Simulation summary

HfAg2 [P4/nmm]; BLYP; lowest ω_opt(Γ) (< 0 if imaginary): 55.66 cm^-1
ZnCd2Al2Te6 [P1]; PET-MAD-S 1.6 (machine-learned potential); lowest ω_opt(Γ) (< 0 if imaginary): 37.67 cm^-1
MgCd3SeTe3 [R3m]; DFT-PBEsol; lowest ω_opt(Γ) (< 0 if imaginary): 23.73 cm^-1
Nb5Cr [Cmmm], 20 GPa; DFT-r2SCAN; lowest ω_opt(Γ) (< 0 if imaginary): 132.5 cm^-1
MnFe2Ru [I4/mmm]; DFT-r2SCAN; lowest ω_opt(Γ) (< 0 if imaginary): 107.5 cm^-1
Sr5CaO6 [C2/m]; MACE-MPA-0 (machine-learned potential); lowest ω_opt(Γ) (< 0 if imaginary): 105.2 cm^-1
SnSSe [Pmn21]; rVV10; lowest ω_opt(Γ) (< 0 if imaginary): 25.67 cm^-1
Au6Si [P4/mmm]; DFT-r2SCAN; lowest ω_opt(Γ) (< 0 if imaginary): 48.08 cm^-1